At the r²SCAN level, BaCu2Sb2 (P4/nmm) shows a volume per atom of 24 Å^3/atom. According to r2SCAN+rVV10, hexagonal silicon nitride (0001)/rhombohedral RbLaO₂(0001) has a work per unit area to separate the interface into two free surfaces of 0.408 J m-2, a minimum interfacial distance of 3.03 Å and a potential step due to the interface dipole of 2.62 eV.